First-principles data

Calculations on ordered Mg₀.₅Zn₀.₅RuGa (P-3m1, #164) with DFT-LDA yield a V/N of 14 Å³/atom. With r²SCAN+D3(BJ), we obtain for CuO2F (C2221) (-1% biaxial strain in the (001) plane) a lattice parameter a of 5.635 Å, a unit cell dimension b of 6.220 Å, a c-axis lattice parameter of 4.625 Å, a ρ_calc of 4.692 g/cc, a mean NN distance of 1.597 Å and a shortest F–neighbor distance in the first coordination shell of 1.898 Å. With r²SCAN+U, we obtain for Co₂P₂O₇·2H₂O (P2₁/c, #14) a me* (9° from a*) of 44 mₑ. Calculations on Bi₂O₅Te (Aem2, #39) with r²SCAN+rVV10 and r²SCAN yield an effective longitudinal optical phonon frequency of 38 meV. Calculations on RbLiPuCl5 (C2/c) with r²SCAN+rVV10 yield a magnitude of ms(Pu) with SOC of 4.53 Bohr magnetons and a total ms (with SOC) of 4.85 μB per formula unit. Calculations on Ca₂Ru₂O₇ (calcium ruthenium oxide) (P2₁, #4) with r2SCAN meta-GGA yield a ρ_calc of 4.99 g/cc, a formation energy with respect to competing phases of 15 meV/atom and an atomisation energy per atom of 5.30 eV per atom. With r2SCAN meta-GGA, we obtain for Y₃Cu₄Ge₄ (yttrium copper germanide) (Immm, #71) an Y 4d PDOS per atom integrated over occupied states of 2.2, a centroid of the occupied Y 4d PDOS (EF = 0) of -2.72 eV, a Cu 3d PDOS per atom integrated over occupied states of 9.7, a centroid of the occupied Cu 3d PDOS (EF = 0) of -3.30 eV, a Ge 4s PDOS per atom integrated over occupied states of 1.4 and a centroid of the occupied Ge 4s PDOS (EF = 0) of -8.99 eV. With r2SCAN meta-GGA, we obtain for a v_Zn (q = 0) center in a sheet of SeSnTeZn (36-atom supercell) (remark: doubtful) an E_vac − E_VBM of 6.1 eV. Calculations on TiMo₂B₂ (titanium molybdenum boride) (P4/mbm, #127) with r2SCAN meta-GGA yield a reflectance at 450 nm of 51 %, a reflectance at 550 nm of 56 %, a reflectance at 633 nm of 57 % and a reflectance at 650 nm of 57 %. With r2SCAN meta-GGA, we obtain for intermetallic La₅Co₂Zn₂ (Cmce, #64) an absorption cross section per unit volume of a small sphere in water from 400 to 700 nm of 17 μm²/μm³ and an absorption cross section per unit volume of a small sphere in water from 700 to 1350 nm of 4.3 μm²/μm³. With r2SCAN meta-GGA, we obtain for TiFe₂B₄ (titanium iron boride) (Immm, #71) an E_form of -0.6 eV per atom. With HSE06 hybrid DFT, we obtain for O on N's site in Ca2NF (Fd-3m) (remark: further charges may be stable) a (+/−) thermodynamic transition level above the valence band edge of 2.19 eV and a (+/−) thermodynamic transition level below the conduction band edge of 0.80 eV.